First-principles data

Task: estimate the r2SCAN result for rhombohedral Sc₄Pd₂AuIn (R3̄m, rhombohedral).
Answer: CIELAB lightness 68, CIE 1976 a* coordinate 2, b* 7 and chroma in the CIE L*a*b* colour space 7

Task: estimate the r2SCAN result for Sc13Mg2 (P-1).
Answer: plasma frequency ωp 1.53 eV, root-mean-square Fermi velocity 1.44 ×10⁵ m/s, ρ0λ product 32.9 ×10⁻¹⁶ Ω m², ħω_p,min 1.39 eV, maximum plasma energy ħω_p 1.66 eV and electrical resistivity times electron mean free path (ρ·λ) for transport along the best axis 28.8 ×10⁻¹⁶ Ω m²

Task: estimate the r2SCAN+rVV10 result for monoclinic ScAs₃Te₆ (P2₁/m, monoclinic).
Answer: bulk modulus 32 GPa

Q: What does r2SCAN+U give for rhombohedral Ti₄V(PO₄)₆ (R3̄, rhombohedral)?
A: The E_form is -2.80 eV/atom.

Task: estimate the r2SCAN+rVV10 result for CuAu(101) on NbN(110) (rock salt structure).
Answer: interface distance d_int 2.00 angstrom

Q: What does r2SCAN+rVV10 give for monoclinic C₂H₈CdN₄O₈Re₂S₂ (P2₁/c, monoclinic)?
A: The mean Bader atomic volume of sulfur is 29.2 Å³.

Q: What does HSE06 give for tetragonal Mg₂ScSn (P4/mmm, tetragonal) ((001) in-plane biaxial strain of -1.2%)?
A: The calculated E_gap is 0.00 eV.

Q: What does PBEsol give for orthorhombic FeNiGe₄ (Cmmm, orthorhombic)?
A: The calculated E_gap is 0.00 eV.

Q: What does r2SCAN give for trigonal ZnPtAsO₆ (P3̄1c, trigonal)?
A: The average volume per atom is 10.5 Å³/atom.

Q: What does r2SCAN + spin-orbit coupling give for monoclinic ZrFe₃Zn₉ (C2/m, monoclinic)?
A: The magnetization due to electron spin is 0.16 T.

Q: What does r2SCAN+rVV10 give for triclinic C₉H₁₆Cl₂NO₈Pr (P1̄, triclinic)?
A: The stiffness matrix element C45 is -1.5 GPa, the stiffness matrix element C46 is -0.6 GPa and the stiffness matrix element C56 is 1.2 GPa.

Task: estimate the r2SCAN result for rhombohedral Mg₄Pd₂Pt (R3̄m, rhombohedral).
Answer: Pd 4d projected DOS at the Fermi level (states/eV per Pd atom) 0.12 and Pt 5d projected DOS at the Fermi level (states/eV per Pt atom) 0.20